First-principles data

## Cs4RuO4 [C2/m]
r²SCAN+rVV10 results
square root of the per-axis mean-square displacement (MSD) of Cs at 298 K: 0.137 angstrom
square root of the per-axis mean-square displacement (MSD) of Ru at 298 K: 0.105 angstrom
square root of the per-axis mean-square displacement (MSD) of O at 298 K: 0.150 angstrom

## MgMnInO4 [P4122]
r²SCAN+U results
square root of the per-axis mean-square displacement (MSD) of Mg at 298 K: 0.075 angstrom
square root of the per-axis mean-square displacement (MSD) of Mn at 298 K: 0.064 angstrom
square root of the per-axis mean-square displacement (MSD) of In at 298 K: 0.068 angstrom
square root of the per-axis mean-square displacement (MSD) of O at 298 K: 0.076 angstrom

## Ca4ZnO5 [I4]
r2SCAN results
square root of the per-axis mean-square displacement (MSD) of Ca at 298 K: 0.072 angstrom
square root of the per-axis mean-square displacement (MSD) of Zn at 298 K: 0.107 angstrom
square root of the per-axis mean-square displacement (MSD) of O at 298 K: 0.084 angstrom

## tetragonal Sc₄SiSe₃ [I4/mmm, tetragonal]
r2SCAN results
square root of the per-axis mean-square displacement (MSD) of Sc at 298 K: 0.087 angstrom
square root of the per-axis mean-square displacement (MSD) of Si at 298 K: 0.077 angstrom
square root of the per-axis mean-square displacement (MSD) of Se at 298 K: 0.078 angstrom

## orthorhombic RbF·H₂O [Pnma, orthorhombic]
r2SCAN results
square root of the per-axis mean-square displacement (MSD) of Rb at 298 K: 0.162 angstrom
square root of the per-axis mean-square displacement (MSD) of O at 298 K: 0.209 angstrom
square root of the per-axis mean-square displacement (MSD) of H at 298 K: 0.198 angstrom
square root of the per-axis mean-square displacement (MSD) of F at 298 K: 0.173 angstrom

## trigonal Ba₃CaIr₂O₉ [P3̄m1, trigonal]
r2SCAN results
square root of the per-axis mean-square displacement (MSD) of Ba at 298 K: 0.082 angstrom
square root of the per-axis mean-square displacement (MSD) of Ca at 298 K: 0.065 angstrom
square root of the per-axis mean-square displacement (MSD) of Ir at 298 K: 0.052 angstrom
square root of the per-axis mean-square displacement (MSD) of O at 298 K: 0.092 angstrom

## triclinic MgAl₂VO₆ [P1, triclinic]
r²SCAN+U results
square root of the per-axis mean-square displacement (MSD) of Mg at 298 K: 0.067 angstrom
square root of the per-axis mean-square displacement (MSD) of Al at 298 K: 0.060 angstrom
square root of the per-axis mean-square displacement (MSD) of V at 298 K: 0.055 angstrom
square root of the per-axis mean-square displacement (MSD) of O at 298 K: 0.064 angstrom

## orthorhombic CrO (chromium(II) oxide) [Cccm, orthorhombic]
r²SCAN+U results
square root of the per-axis mean-square displacement (MSD) of Cr at 298 K: 0.079 angstrom
square root of the per-axis mean-square displacement (MSD) of O at 298 K: 0.080 angstrom

## monoclinic CuGeO₃ (copper germanate) [P2₁/c, monoclinic]
r2SCAN results
square root of the per-axis mean-square displacement (MSD) of Cu at 298 K: 0.075 angstrom
square root of the per-axis mean-square displacement (MSD) of Ge at 298 K: 0.058 angstrom
square root of the per-axis mean-square displacement (MSD) of O at 298 K: 0.075 angstrom

## breathing pyrochlore CuInCr₄Se₈
r2SCAN results
square root of the per-axis mean-square displacement (MSD) of Cu at 298 K: 0.113 angstrom
square root of the per-axis mean-square displacement (MSD) of In at 298 K: 0.090 angstrom
square root of the per-axis mean-square displacement (MSD) of Cr at 298 K: 0.082 angstrom
square root of the per-axis mean-square displacement (MSD) of Se at 298 K: 0.085 angstrom

## orthorhombic NbSn₂ [Fddd, orthorhombic]
r2SCAN results
square root of the per-axis mean-square displacement (MSD) of Nb at 298 K: 0.066 angstrom
square root of the per-axis mean-square displacement (MSD) of Sn at 298 K: 0.106 angstrom

## Nb2NiRuSn2 [I-42d]
r2SCAN results
square root of the per-axis mean-square displacement (MSD) of Nb at 298 K: 0.062 angstrom
square root of the per-axis mean-square displacement (MSD) of Ni at 298 K: 0.067 angstrom
square root of the per-axis mean-square displacement (MSD) of Ru at 298 K: 0.059 angstrom
square root of the per-axis mean-square displacement (MSD) of Sn at 298 K: 0.066 angstrom

## Ta2Co [I4/mcm]
r2SCAN results
square root of the per-axis mean-square displacement (MSD) of Ta at 298 K: 0.063 angstrom
square root of the per-axis mean-square displacement (MSD) of Co at 298 K: 0.064 angstrom

## Gd2W2O9 [P-1]
r2SCAN results
square root of the per-axis mean-square displacement (MSD) of Gd at 298 K: 0.074 angstrom
square root of the per-axis mean-square displacement (MSD) of W at 298 K: 0.061 angstrom
square root of the per-axis mean-square displacement (MSD) of O at 298 K: 0.088 angstrom

## orthorhombic Ba₂TiS₄ [Pnma, orthorhombic]
r²SCAN+rVV10 results
square root of the per-axis mean-square displacement (MSD) of Ba at 298 K: 0.129 angstrom
square root of the per-axis mean-square displacement (MSD) of Ti at 298 K: 0.095 angstrom
square root of the per-axis mean-square displacement (MSD) of S at 298 K: 0.139 angstrom

## hexagonal ZrCoSn [P6̄2m, hexagonal]
r2SCAN results
square root of the per-axis mean-square displacement (MSD) of Zr at 298 K: 0.069 angstrom
square root of the per-axis mean-square displacement (MSD) of Co at 298 K: 0.079 angstrom
square root of the per-axis mean-square displacement (MSD) of Sn at 298 K: 0.066 angstrom

## tetragonal Y₂Mo₂O₇ [I4₁/a, tetragonal]
r²SCAN+U results
square root of the per-axis mean-square displacement (MSD) of Y at 298 K: 0.083 angstrom
square root of the per-axis mean-square displacement (MSD) of Mo at 298 K: 0.055 angstrom
square root of the per-axis mean-square displacement (MSD) of O at 298 K: 0.079 angstrom

## Cu4P3Se4 [P-1]
r2SCAN results
square root of the per-axis mean-square displacement (MSD) of Cu at 298 K: 0.155 angstrom
square root of the per-axis mean-square displacement (MSD) of P at 298 K: 0.094 angstrom
square root of the per-axis mean-square displacement (MSD) of Se at 298 K: 0.106 angstrom

## tetragonal SrLaCrO₄ [I4mm, tetragonal]
r²SCAN+U results
square root of the per-axis mean-square displacement (MSD) of Sr at 298 K: 0.073 angstrom
square root of the per-axis mean-square displacement (MSD) of La at 298 K: 0.069 angstrom
square root of the per-axis mean-square displacement (MSD) of Cr at 298 K: 0.053 angstrom
square root of the per-axis mean-square displacement (MSD) of O at 298 K: 0.088 angstrom

## CoO [R-3m]
r²SCAN+U results
square root of the per-axis mean-square displacement (MSD) of Co at 298 K: 0.067 angstrom
square root of the per-axis mean-square displacement (MSD) of O at 298 K: 0.075 angstrom

## triclinic Co₂B₂O₅ (cobalt pyroborate) [P1̄, triclinic]
r²SCAN+U results
square root of the per-axis mean-square displacement (MSD) of Co at 298 K: 0.076 angstrom
square root of the per-axis mean-square displacement (MSD) of B at 298 K: 0.075 angstrom
square root of the per-axis mean-square displacement (MSD) of O at 298 K: 0.087 angstrom

## monoclinic Y₂NiRhO₆ [P2₁/c, monoclinic]
r²SCAN+U results
square root of the per-axis mean-square displacement (MSD) of Y at 298 K: 0.070 angstrom
square root of the per-axis mean-square displacement (MSD) of Ni at 298 K: 0.064 angstrom
square root of the per-axis mean-square displacement (MSD) of Rh at 298 K: 0.055 angstrom
square root of the per-axis mean-square displacement (MSD) of O at 298 K: 0.077 angstrom

## MgNiO2 [R-3m]
r²SCAN+U results
square root of the per-axis mean-square displacement (MSD) of Mg at 298 K: 0.064 angstrom
square root of the per-axis mean-square displacement (MSD) of Ni at 298 K: 0.059 angstrom
square root of the per-axis mean-square displacement (MSD) of O at 298 K: 0.064 angstrom

## monoclinic Ca₂AlVO₅ [Cm, monoclinic]
r²SCAN+U results
square root of the per-axis mean-square displacement (MSD) of Ca at 298 K: 0.083 angstrom
square root of the per-axis mean-square displacement (MSD) of Al at 298 K: 0.064 angstrom
square root of the per-axis mean-square displacement (MSD) of V at 298 K: 0.060 angstrom
square root of the per-axis mean-square displacement (MSD) of O at 298 K: 0.084 angstrom